## trigonal Cs₂RbBr₃ (P3̄m1)
r2SCAN + spin-orbit coupling results
hole-band spin splitting: 0.00 meV
spin-splitting parameter α of the valence band: 0.00 eV Å
magnitude of the conduction-band spin splitting: 0.00 meV
conduction-band spin-splitting coefficient α: 0.00 eV Å

## K2HfBr6 (P21/c)
r2SCAN + spin-orbit coupling results
hole-band spin splitting: 0.00 meV
spin-splitting parameter α of the valence band: 0.00 eV Å
magnitude of the conduction-band spin splitting: 0.00 meV
conduction-band spin-splitting coefficient α: 0.00 eV Å

## C24H28N4O14 (P1)
r2SCAN + spin-orbit coupling results
hole-band spin splitting: 0.00 meV
magnitude of the conduction-band spin splitting: 0.00 meV

## cubic Cs₂CaHgCl₆ (Fm3̄m)
r2SCAN + spin-orbit coupling results
hole-band spin splitting: 0.00 meV
spin-splitting parameter α of the valence band: 0.00 eV Å
magnitude of the conduction-band spin splitting: 0.00 meV
conduction-band spin-splitting coefficient α: 0.00 eV Å

## KNa5Br6 (C2/m)
r2SCAN + spin-orbit coupling results
hole-band spin splitting: 0.00 meV
spin-splitting parameter α of the valence band: 0.00 eV Å
magnitude of the conduction-band spin splitting: 0.00 meV
conduction-band spin-splitting coefficient α: 0.00 eV Å

## Ca3N2 (Ia-3)
r2SCAN + spin-orbit coupling results
hole-band spin splitting: 0.00 meV
spin-splitting parameter α of the valence band: 0.00 eV Å
magnitude of the conduction-band spin splitting: 0.00 meV
conduction-band spin-splitting coefficient α: 0.00 eV Å

## monoclinic Rb₂Zn₃F₈ (C2/m)
r2SCAN + spin-orbit coupling results
hole-band spin splitting: 0.00 meV
spin-splitting parameter α of the valence band: 0.00 eV Å
magnitude of the conduction-band spin splitting: 0.00 meV
conduction-band spin-splitting coefficient α: 0.00 eV Å

## monoclinic SiTeCl (C2/m)
r2SCAN + spin-orbit coupling results
hole-band spin splitting: 0.00 meV
spin-splitting parameter α of the valence band: 0.00 eV Å
magnitude of the conduction-band spin splitting: 0.00 meV
conduction-band spin-splitting coefficient α: 0.00 eV Å

## CuHP2O6 (C2/c)
r2SCAN + spin-orbit coupling results
hole-band spin splitting: 0.00 meV
spin-splitting parameter α of the valence band: 0.00 eV Å
magnitude of the conduction-band spin splitting: 0.00 meV
conduction-band spin-splitting coefficient α: 0.00 eV Å

## triclinic Sb₈Se₉S₃ (P1̄)
r2SCAN + spin-orbit coupling results
hole-band spin splitting: 0.00 meV
spin-splitting parameter α of the valence band: 0.00 eV Å
magnitude of the conduction-band spin splitting: 0.00 meV
conduction-band spin-splitting coefficient α: 0.00 eV Å

## monoclinic antimonyl bromide (C2/m)
r2SCAN + spin-orbit coupling results
hole-band spin splitting: 0.00 meV
spin-splitting parameter α of the valence band: 0.00 eV Å
magnitude of the conduction-band spin splitting: 0.00 meV
conduction-band spin-splitting coefficient α: 0.00 eV Å

## trigonal RbTlCaBr₆ (P3̄1c)
r2SCAN + spin-orbit coupling results
hole-band spin splitting: 0.00 meV
spin-splitting parameter α of the valence band: 0.00 eV Å
magnitude of the conduction-band spin splitting: 0.00 meV
conduction-band spin-splitting coefficient α: 0.00 eV Å